Computed values

r2SCAN meta-GGA predicts that CeNiAl4 in Cmcm has a bulk modulus of 88 GPa.
DFT-LDA gives AgIn in Cmcm an electronic DOS in a window of about ±0.2 eV centered on the Fermi energy of 0.324 states/eV per atom.
r²SCAN+rVV10 shifted to the HSE06 gap predicts that C7H4AsF7N4S3 in P-1 has a static refractive index n(0) of 1.93, a high-frequency relative permittivity of 3.71, a 589 nm refractive index of 2.09, a birefringence Δn at long wavelengths of 0.661, a birefringence value (Δn) at λ = 589 nm of 0.904 and a direct-transition absorption onset at α = 1 × 10⁴ cm⁻¹ of 2.64 eV.
r2SCAN meta-GGA predicts that LiBF4 in P3121 (remark: signs depend on the cell's orientation) has an electronic contribution to the Pockels coefficient r41 of 0.00 pm/V and an electronic contribution to the Pockels coefficient r11 of -0.10 pm/V.
r2SCAN meta-GGA gives Ti3Ru4Al in I4/mmm a formation energy from the elements of -0.9 eV/atom.
r²SCAN+rVV10 gives TcCl3 in R-3m a magnetization M of 0.0 Bohr magnetons per atom.
HISS+SOC predicts that Hf3WC4 in C2/m has a computed energy gap of 0.0 eV.
r2SCAN meta-GGA predicts that a (011) slab of BaNi2P4 in Immm (NM calculation) has a specific surface energy of 0.7 J/m2.